{"formula": "Zr3Ti3CoAs2", "sg": "P-62m, no. 189", "xc": "r2SCAN", "λ_dip (reflectance) [nm]": 480, "reflectance at the local minimum of the reflection spectrum [%]": 44}
{"formula": "Y2Cu3Ga4Al", "sg": "P-4m2", "xc": "r2SCAN", "λ_dip (reflectance) [nm]": 400, "reflectance at the local minimum of the reflection spectrum [%]": 45}
{"formula": "Mg5Ga3", "sg": "Cmmm, no. 65", "xc": "r2SCAN", "λ_dip (reflectance) [nm]": 640, "reflectance at the local minimum of the reflection spectrum [%]": 77}
{"formula": "Nb5In", "sg": "Cmmm, no. 65", "xc": "r2SCAN", "λ_dip (reflectance) [nm]": 440, "reflectance at the local minimum of the reflection spectrum [%]": 52}
{"formula": "Sc3Hf4ZrN8", "sg": "R-3m, no. 166", "xc": "r2SCAN", "λ_dip (reflectance) [nm]": 440, "reflectance at the local minimum of the reflection spectrum [%]": 1}
{"formula": "Mg4PdPtSi2", "sg": "P-6m2, no. 187", "xc": "r2SCAN", "λ_dip (reflectance) [nm]": 390, "reflectance at the local minimum of the reflection spectrum [%]": 45}
{"formula": "ZnSbF6", "sg": "R-3, no. 148", "xc": "r2SCAN", "λ_dip (reflectance) [nm]": 730, "reflectance at the local minimum of the reflection spectrum [%]": 1}
{"formula": "Sc3Mg2", "sg": "P4/mmm", "xc": "r2SCAN", "λ_dip (reflectance) [nm]": 700, "reflectance at the local minimum of the reflection spectrum [%]": 51}
{"formula": "ZrTaTe4", "sg": "P-3m1, no. 164", "xc": "r2SCAN+rVV10", "λ_dip (reflectance) [nm]": 490, "reflectance at the local minimum of the reflection spectrum [%]": 26}
{"formula": "Y2Ru2Zn", "sg": "Immm, no. 71", "xc": "r2SCAN", "λ_dip (reflectance) [nm]": 530, "reflectance at the local minimum of the reflection spectrum [%]": 50}
{"formula": "ThTc2Si2", "sg": "I4/mmm", "xc": "r2SCAN", "λ_dip (reflectance) [nm]": 570, "reflectance at the local minimum of the reflection spectrum [%]": 38}
{"formula": "La5IrIn2", "sg": "Pbam, no. 55", "xc": "r2SCAN", "λ_dip (reflectance) [nm]": 400, "reflectance at the local minimum of the reflection spectrum [%]": 39}
{"formula": "La3Mg2Pt3In", "sg": "Amm2, no. 38", "xc": "r2SCAN", "λ_dip (reflectance) [nm]": 420, "reflectance at the local minimum of the reflection spectrum [%]": 36}
{"formula": "LaAu4Zn9", "sg": "I4/mcm, no. 140", "xc": "r2SCAN", "λ_dip (reflectance) [nm]": 420, "reflectance at the local minimum of the reflection spectrum [%]": 55}
{"formula": "Ti4Rh5In", "sg": "P4/mmm, no. 123", "xc": "r2SCAN", "λ_dip (reflectance) [nm]": 610, "reflectance at the local minimum of the reflection spectrum [%]": 46}
{"formula": "YRh4ZnAl2", "sg": "P4/mmm, no. 123", "xc": "r2SCAN", "λ_dip (reflectance) [nm]": 670, "reflectance at the local minimum of the reflection spectrum [%]": 50}
{"formula": "ordered Ta0.4375Nb0.5625", "sg": "Pm-3m, no. 221", "xc": "r2SCAN", "λ_dip (reflectance) [nm]": 580, "reflectance at the local minimum of the reflection spectrum [%]": 44}
{"formula": "Sc2TiIr5B2", "sg": "P4/mbm", "xc": "r2SCAN", "λ_dip (reflectance) [nm]": 560, "reflectance at the local minimum of the reflection spectrum [%]": 49}
{"formula": "Sr2Ga3Si", "sg": "P-6m2", "xc": "r2SCAN", "λ_dip (reflectance) [nm]": 660, "reflectance at the local minimum of the reflection spectrum [%]": 33}
{"formula": "TiRhPdAl", "sg": "I-4m2, no. 119", "xc": "r2SCAN", "λ_dip (reflectance) [nm]": 470, "reflectance at the local minimum of the reflection spectrum [%]": 46}
{"formula": "CaHf4N5", "sg": "R-3m, no. 166", "xc": "r2SCAN", "λ_dip (reflectance) [nm]": 400, "reflectance at the local minimum of the reflection spectrum [%]": 7}
{"formula": "ZnAl", "sg": "Cm, no. 8", "xc": "r2SCAN", "λ_dip (reflectance) [nm]": 630, "reflectance at the local minimum of the reflection spectrum [%]": 73}
{"formula": "ordered LaZn2Sn0.5Ge1.5", "sg": "P-4m2, no. 115", "xc": "r2SCAN", "λ_dip (reflectance) [nm]": 450, "reflectance at the local minimum of the reflection spectrum [%]": 58}
{"formula": "RuAuAl2", "sg": "P4/mmm, no. 123", "xc": "r2SCAN", "λ_dip (reflectance) [nm]": 450, "reflectance at the local minimum of the reflection spectrum [%]": 35}
{"formula": "CuZnAl", "sg": "Pnma, no. 62", "xc": "r2SCAN", "λ_dip (reflectance) [nm]": 490, "reflectance at the local minimum of the reflection spectrum [%]": 55}
{"formula": "La9Co2In3", "sg": "P-3m1, no. 164", "xc": "r2SCAN", "λ_dip (reflectance) [nm]": 390, "reflectance at the local minimum of the reflection spectrum [%]": 47}
{"formula": "PdCu3Zn4", "sg": "I4/mmm, no. 139", "xc": "r2SCAN", "λ_dip (reflectance) [nm]": 460, "reflectance at the local minimum of the reflection spectrum [%]": 39}
{"formula": "Sc5MgAs6", "sg": "C2/m, no. 12", "xc": "r2SCAN", "λ_dip (reflectance) [nm]": 530, "reflectance at the local minimum of the reflection spectrum [%]": 36}
{"formula": "Hf3Zr4Co2", "sg": "C2/m, no. 12", "xc": "r2SCAN", "λ_dip (reflectance) [nm]": 410, "reflectance at the local minimum of the reflection spectrum [%]": 50}
{"formula": "SrY3Al8", "sg": "P3m1, no. 156", "xc": "r2SCAN", "λ_dip (reflectance) [nm]": 490, "reflectance at the local minimum of the reflection spectrum [%]": 55}
{"formula": "Y3TaN4", "sg": "Cmmm, no. 65", "xc": "r2SCAN", "λ_dip (reflectance) [nm]": 500, "reflectance at the local minimum of the reflection spectrum [%]": 6}
{"formula": "Y3Mg2Au3Zn", "sg": "Amm2, no. 38", "xc": "r2SCAN", "λ_dip (reflectance) [nm]": 720, "reflectance at the local minimum of the reflection spectrum [%]": 54}